DFT results

With r2SCAN, we obtain for hexagonal dichromium phosphide (Cr₂P) (P6̄2m, hexagonal) a d ln μ/d ln V of the magnetic moment μ of 1.46 and an inverse volume compressibility of 105 GPa. Calculations on orthorhombic Y₄NiTe₃ (Cmmm, orthorhombic) with r2SCAN+rVV10 yield a d ln μ/d ln V of the magnetic moment μ of 0.88 and an inverse volume compressibility of 62.9 GPa. With r2SCAN, we obtain for tetragonal ZrTi₂AuN (P4/mmm, tetragonal) a d ln μ/d ln V of the magnetic moment μ of 1.52 and an inverse volume compressibility of 181 GPa. Calculations on monoclinic MnFeSe₄ (P2/m, monoclinic) with r2SCAN+rVV10 yield a d ln μ/d ln V of the magnetic moment μ of 0.47 and an inverse volume compressibility of 33.4 GPa.